DFT results

r2SCAN+rVV10 predicts that indium sulfide (In2S3) (space group P61) (temp. 600 K) has a lattice thermal conductivity within one 100 nm grain (a) of 0.75 W/(m K), a lattice thermal conductivity within one 100 nm grain (b) of 0.75 W/(m K) and a lattice thermal conductivity within one 100 nm grain (c) of 0.90 W/(m K).

r2SCAN meta-GGA predicts that Na3BN2 (space group P21/c) (temp. 300 K) has a lattice thermal conductivity within one 100 nm grain (a) of 2.3 W/(m K), a lattice thermal conductivity within one 100 nm grain (b) of 2.0 W/(m K) and a lattice thermal conductivity within one 100 nm grain (c) of 2.3 W/(m K).